Simulation summary

ScPdZn (P-62m, No. 189) | DFT (r2SCAN) | colour CIELAB (L*): 80 | colour CIELAB (a*): 0.00 | colour CIELAB (b*): 9 | colour CIELAB (C*): 9
MgAg6Zn (P4/mmm) | DFT (r2SCAN) | colour CIELAB (L*): 94 | colour CIELAB (a*): -3 | colour CIELAB (b*): 25 | colour CIELAB (C*): 26
Mg3CuZn8 (R3m, No. 160) | DFT (r2SCAN) | colour CIELAB (L*): 90 | colour CIELAB (a*): -1 | colour CIELAB (b*): -1 | colour CIELAB (C*): 1
HfZrPt2 (Amm2) | DFT (r2SCAN) | colour CIELAB (L*): 76 | colour CIELAB (a*): 3 | colour CIELAB (b*): 4 | colour CIELAB (C*): 5